DFT results

L11 PtCo by PET-OMat-S (machine-learned potential) (remark: not the ground state) -> unit cell volume (hexagonal axes) 81.47 Å³, number of atoms in the cell 6
Ca3ZnMnO6 [R-3c] by DFT (r2SCAN) -> unit cell volume (hexagonal axes, 66 atoms) 760.3 Å³
orthorhombic potassium metaniobate by PET-OMAD-S (machine-learned potential) -> unit cell volume (Z = 2) 128.7 Å³
Zn<sub>7</sub>Se<sub>6</sub>Te [#44] by Stillinger-Weber (force field) -> unit cell volume 662.1 Å³, number of atoms in the cell 28
Mg2Al2Te2Se3 [P-3m1] by r2SCAN+rVV10 -> unit cell volume 233.9 Å³, number of formula units Z 1, volume per atom 25.99 Å³
boron monoselenide [#166] by hybrid DFT (HSE06) -> unit cell volume (hexagonal axes, Z = 6) 221.6 Å³
SnPtS<sub>4</sub> [#164] by r2SCAN+D3(BJ) -> unit cell volume 124.9 Å³, number of atoms in the cell 6, volume per atom 20.82 Å³
vacancy-ordered double perovskite rubidium hexabromotellurate(IV) by PBE+D3 -> unit cell volume (Z = 4) 1253 Å³
In2GaAs3 [P3m1] by DFT-PBEsol -> unit cell volume (Z = 1) 161.9 Å³
Hg<sub>2</sub>MgZnSe<sub>4</sub> [#42] by PET-MAD-S 1.6 (machine-learned potential) -> unit cell volume 863.6 Å³, number of formula units Z 4
KO4Br [I41/a] by DFT-PBE -> unit cell volume 427.2 Å³, number of atoms in the cell 24
Ba<sub>2</sub>InPO<sub>6</sub> [#225] by OFR2 -> unit cell volume 491.9 Å³, number of formula units Z 4
Fe<sub>5</sub>Pt<sub>4</sub>Ni [#47] by EAM (force field) -> unit cell volume 124.7 Å³, number of formula units Z 1
SrPtAl<sub>2</sub>Si [#42] by DFT (r2SCAN) -> unit cell volume (20 atoms) 392.4 Å³
Fe5O6Cl3 [P-3m1] by DFT (r2SCAN) -> unit cell volume (14 atoms) 238.0 Å³
Rh<sub>3</sub>Cu<sub>4</sub> [#139] by PET-OMat-S (machine-learned potential) -> unit cell volume 180.9 Å³, number of formula units Z 2